DFT results

* YH2Cl (R-3m): derived from G0W0 with the Wannier-Mott model (from r2SCAN) calculated absolute difference between the optical band gap and 4.4 eV 1.12 eV
* Cs2HBr (R-3m): derived from G0W0 with the Bethe-Salpeter equation (from r2SCAN) calculated absolute difference between the optical band gap and 4.4 eV 0.16 eV